Simulation summary

Formula & Symmetry & System & Theory & Remark & Result \\
\hline
Ti$_{3}$Pt$_{3}$GeSi$_{2}$ & Imm2 & vanadium replacing titanium (site 1 of 2), 1 in 12 & HSE06 & - & computed highest occupied to lowest unoccupied eigenvalue gap 0.962 eV; cell spin magnetic moment 1 μB; largest on-site spin moment 1.403 μB \\
Ga6Al2AsSb7 & P3m1 & neutral Ga-on-Al antisite (site 1 of 2), 48-atom cell & r2SCAN+D3(BJ) & - & computed highest occupied to lowest unoccupied eigenvalue gap 0.000 eV \\
Rb$_{2}$CaNiF$_{6}$ & Fm$\bar{3}$m & - & AK13 & - & computed highest occupied to lowest unoccupied eigenvalue gap 3.249 eV \\
Rb$_{2}$AgFeF$_{6}$ & Fm$\bar{3}$m & point defect $\mathrm{Hg_{Ag}}$, 1 in 4 & B1WC & not the ground state & computed highest occupied to lowest unoccupied eigenvalue gap 0.878 eV; largest on-site spin moment 4.251 μB \\
In2Sb2S3Te3 & R3m & Zn substituting for In (next to 6 S), 25% Zn & TASK & - & computed highest occupied to lowest unoccupied eigenvalue gap 0.000 eV \\
trigonal CsFeMo2O8 & P-3m1, No. 164 & neutral vacant Mo site (Va_Mo), 36-atom supercell & SOGGA & not the ground state & computed highest occupied to lowest unoccupied eigenvalue gap 0.268 eV \\
ScNbPt2Sn2 & Pmn21 & neutral Sn-on-Pt antisite (next to 1 Nb, 3 Sc and 4 Sn), 24-atom cell & HSE06 & - & computed highest occupied to lowest unoccupied eigenvalue gap 0.000 eV \\